Calculated properties

With r2SCAN meta-GGA, we obtain for monoclinic calcium gallate a bulk modulus K of 84 GPa.

With DFT (PBEsol), we obtain for the (0001) surface of Li2MgNi2 (R-3m) (no spin) an E_vac − EF of 3.21 eV.

With DFT (PBEsol), we obtain for CsRbAu2Te2Se4 (C2) (+1% uniaxial strain along [100]) (remark: doubtful) a relative permittivity εr (electronic contribution, averaged over directions) of 10.38 and a static refractive index n(0) averaged over directions of 3.222.

Calculations on Ag₅PS₄Cl₂ (Amm2, No. 38) with r2SCAN meta-GGA yield a NLO coefficient d_powder of 5.72 pm/V, a d_max for E(2ω) ∥ E(ω) of 9.45 pm/V and a Miller's ratio of 0.055 pm/V.